KBaFeH6 [F-43m] was studied in r2SCAN meta-GGA, where its volume of the conventional unit cell (Z = 4) equals 488.9 Å³.

orthorhombic MgAg<sub>3</sub>Sn [Cmcm, no. 63] was studied in r2SCAN meta-GGA, where its conventional cell volume (20 atoms) equals 378.2 Å³ and its volume per atom equals 18.91 Å³.

Within optB88-vdW, AlPGeS [P3m1] is found to have a cell volume of 89.52 Å³ and a number of formula units Z of 1.

tetragonal LiMgIrAl [P4/nmm, no. 129] was studied in r2SCAN meta-GGA, where its cell volume V equals 117.0 Å³, its number of atoms in the cell equals 8 and its volume per atom equals 14.63 Å³.

Within DFT-LDA, VS [Fm-3m] (remark: not the ground state) is found to have a unit cell volume (8 atoms) of 107.6 Å³.

CaGa5Si3 [Cmcm] was studied in r2SCAN meta-GGA, where its unit cell volume equals 701.6 Å³ and its number of atoms in the cell equals 36.

fluorite-type SiO2 [Fm-3m] was studied in BKS (force field), where its cell volume V equals 82.17 Å³ and its number of atoms in the cell equals 12.

MgCdRh8Zn4Si2 [I4/mmm] was studied in r2SCAN meta-GGA, where its volume of the unit cell equals 434.2 Å³ and its number of atoms in the cell equals 32.

Within r2SCAN meta-GGA, rhombohedral La<sub>3</sub>YIr<sub>2</sub> [R-3m, no. 166] is found to have a cell volume V (hexagonal axes, 36 atoms) of 1131 Å³.

tetragonal Hf<sub>3</sub>TaAg<sub>2</sub> [P4mm, no. 99] was studied in r2SCAN meta-GGA, where its unit cell volume (6 atoms) equals 118.0 Å³.

Within DFT (PBEsol), PbGe3SSe3 [Cm] is found to have a volume of the conventional unit cell (16 atoms) of 366.6 Å³.

Within r2SCAN meta-GGA, cubic Ba<sub>6</sub>ZrO<sub>8</sub> [Fm-3m, no. 225] is found to have a conventional cell volume of 1251 Å³ and a number of atoms in the cell of 60.

face-centered cubic Ir was studied in optB88-vdW, where its unit cell volume (4 atoms) equals 58.64 Å³.

Within DFT (PBEsol), rhombohedral Pb<sub>2</sub>ZrHfO<sub>6</sub> [R3m, no. 160] is found to have a volume of the unit cell (hexagonal axes, 30 atoms) of 431.4 Å³ and a volume per atom of 14.38 Å³.

Within optB88-vdW, hexagonal Cs<sub>3</sub>As [P6<sub>3</sub>cm, no. 185] is found to have a unit-cell volume of 1114 Å³ and a number of atoms in the cell of 24.

Within PET-OMat-S (machine-learned potential), cubic Zr<sub>4</sub>Cu<sub>3</sub>Ni<sub>5</sub>Sn<sub>4</sub> [P-43m, no. 215] is found to have a unit cell volume (Z = 1) of 256.0 Å³ and a volume per atom of 16.00 Å³.

Within r²SCAN+rVV10, hexagonal Sr<sub>3</sub>SbBO<sub>3</sub> [P6<sub>3</sub>/mmc, no. 194] is found to have a conventional cell volume (Z = 2) of 333.8 Å³.

orthorhombic CuNiS<sub>2</sub> [Cmc2<sub>1</sub>, no. 36] was studied in r2SCAN meta-GGA, where its volume of the conventional unit cell (16 atoms) equals 261.4 Å³.

antifluorite Mg<sub>2</sub>Pb was studied in r²SCAN-L, where its unit cell volume equals 318.4 Å³ and its number of formula units Z equals 4.

Mn4Co3Ru [Pmmm] was studied in r2SCAN meta-GGA, where its volume of the unit cell (8 atoms) equals 96.08 Å³.

Within MACE-MPA-0+D3(BJ) (machine-learned potential), rhombohedral Y<sub>2</sub>GeTiO<sub>6</sub> [R32, no. 155] is found to have a conventional cell volume (hexagonal axes, Z = 3) of 421.0 Å³.

Within r2SCAN meta-GGA, cubic Co<sub>3</sub>SnB [Pm-3m, no. 221] is found to have a unit-cell volume (Z = 1) of 57.35 Å³ and a volume per atom of 11.47 Å³.

Within DFT-LDA, RbKZnO2 [I4mm] is found to have a volume of the unit cell of 198.7 Å³ and a number of atoms in the cell of 10.

SrYAuSe2S [Pm] was studied in HSE06 hybrid DFT, where its unit cell volume equals 304.8 Å³, its number of atoms in the cell equals 12 and its volume per atom equals 25.40 Å³.

orthorhombic LaCN<sub>2</sub>F [Cmcm, no. 63] was studied in HSE06 hybrid DFT, where its unit-cell volume equals 265.1 Å³ and its number of atoms in the cell equals 20.

tetragonal Cs<sub>2</sub>TeO<sub>4</sub> [I4/mmm, no. 139] was studied in r²SCAN+D3(BJ), where its unit cell volume equals 250.3 Å³, its number of atoms in the cell equals 14 and its volume per atom equals 17.88 Å³.

Within r2SCAN meta-GGA, Y4Rh4Si7 [Pmma] is found to have a unit-cell volume (Z = 2) of 540.9 Å³.

Within DFT (PBE), L12 Pt<sub>3</sub>Sn [Pm-3m, no. 221] is found to have a unit-cell volume of 67.72 Å³, a number of formula units Z of 1 and a volume per atom of 16.93 Å³.

orthorhombic Sc<sub>3</sub>Hf<sub>2</sub>Pt<sub>2</sub>Au<sub>3</sub>Sn<sub>5</sub> [Imm2, no. 44] was studied in HSE06 hybrid DFT, where its volume of the conventional unit cell (30 atoms) equals 657.6 Å³.

MgZnBeS3 [R3m] was studied in r²SCAN+rVV10, where its unit cell volume (hexagonal axes, Z = 3) equals 336.4 Å³.

ZnSeO3 [Pnma] was studied in r2SCAN meta-GGA, where its volume of the unit cell equals 229.2 Å³, its number of formula units Z equals 4 and its volume per atom equals 11.46 Å³.

Within r2SCAN meta-GGA, cubic Hf<sub>3</sub>Ru [Pm-3n, no. 223] is found to have a conventional cell volume (Z = 2) of 152.9 Å³.